DFT results

Li2Ta4O11 in R-3c / r²SCAN / net magnetic moment 0.00 μB per formula unit
monoclinic hafnium tritelluride in P21/m, no. 11 / r2SCAN+rVV10 / net magnetic moment 0.00 μB per formula unit
orthorhombic KCdAuSe2 in Cmme, no. 67 / r2SCAN+rVV10 / net magnetic moment 0.00 μB per formula unit
MnCo3Se4 in P-43m / v2-sregTM (remark: doubtful: the run may have ended in a false, metastable or unconverged electronic or spin state; other calculations of this phase find no net moment) / net magnetic moment 9.71 μB per formula unit
Y2FeRu in I4/mmm / r²SCAN / net magnetic moment 0.00 μB per formula unit
σ-Ta2Al in P42/mnm / r²SCAN / net magnetic moment 0.00 μB per formula unit
tetragonal CrPd4 in I4/m, no. 87 / r²SCAN / net magnetic moment 0.00 μB per formula unit
trigonal diiron silicide in P-3m1, no. 164 / r2SCAN+rVV10 / net magnetic moment 0.00 μB per formula unit
orthorhombic Ir2Te3 in Pbcn, no. 60 / r²SCAN / net magnetic moment 0.00 μB per formula unit
orthorhombic YTiAg4 in Cmmm, no. 65 / GGA-PBEsol (remark: another spin order may be lower) / net magnetic moment 0.68 μB per formula unit
BSb3N in P-3 / r²SCAN / net magnetic moment 0.00 μB per formula unit
Fe7Co in Cmmm / optB88-vdW / net magnetic moment 17.74 μB per formula unit
tetragonal Ni2Au in I4/mmm, no. 139 / r²SCAN (remark: another spin order may be lower) / net magnetic moment 1.38 μB per formula unit
tetragonal CsNbTeO6 in P4122, no. 91 / r²SCAN / net magnetic moment 0.00 μB per formula unit
1T-Ta2CS2 in P-3m1 / r2SCAN+rVV10 / net magnetic moment 0.00 μB per formula unit
FeCoPt2O6 in Cmmm / HSE (remark: another spin order may be lower) / net magnetic moment 5.0 μB per formula unit
orthorhombic In2Sn3Bi2 in Pnnm, no. 58 / r2SCAN+rVV10 / net magnetic moment 0.00 μB per formula unit
Cu2PdGe in Pmmn / r²SCAN / net magnetic moment 0.00 μB per formula unit
triclinic BiGaHf2Ti4O16 in P-1, no. 2 / r2SCAN+rVV10 / net magnetic moment 0.00 μB per formula unit
tetragonal Fe4Ga in I4/m, no. 87 / GGA-PBEsol / net magnetic moment 8.72 μB per formula unit
trigonal Rb3Ag2CrCl9 in P-3m1, no. 164 / r2SCAN+U+rVV10 / net magnetic moment 4.00 μB per formula unit
orthorhombic CaCoZn3 in Cmcm, no. 63 / r²SCAN / net magnetic moment 0.00 μB per formula unit
rhombohedral V2CN in R-3m, no. 166 / GGA-PBE / net magnetic moment 0.00 μB per formula unit
Ti2Si5C5Sn2 in R3m / GGA-PBEsol / net magnetic moment 0.41 μB per formula unit